First-principles data

[r²SCAN] Pt4Th3 (space group R-3, rhombohedral): states at the Fermi level = 0.61 per eV per atom
[r²SCAN] GaCuHf4C2 (space group P-6m2, hexagonal): states at the Fermi level = 0.50 per eV per atom
[r²SCAN] InMgScY (space group F-43m, cubic): states at the Fermi level = 0.67 per eV per atom
[r²SCAN] ordered Fe5Ga0.5Al2.5 (space group I422, tetragonal): states at the Fermi level = 0.45 per eV per atom
[r²SCAN] Al3MoSc2 (space group R-3m, rhombohedral): states at the Fermi level = 0.52 per eV per atom
[r²SCAN] Ni2YGeSi (space group I4mm, tetragonal): states at the Fermi level = 0.61 per eV per atom
[r²SCAN] PdHf2P2 (space group P63/mmc, hexagonal): states at the Fermi level = 0.18 per eV per atom
[r²SCAN] Ir2CrGa (space group P4/mmm): states at the Fermi level = 0.32 per eV per atom
[r²SCAN] Zn2Au2LaCa (space group P-3m1, trigonal): states at the Fermi level = 0.61 per eV per atom
[r²SCAN] ZnV4 (space group I4/mmm, tetragonal): states at the Fermi level = 1.00 per eV per atom
[r²SCAN] Hf4RuRh3 (space group P4/mmm): states at the Fermi level = 0.78 per eV per atom
[r²SCAN] AgPd2Se (space group Cmcm, orthorhombic): states at the Fermi level = 0.55 per eV per atom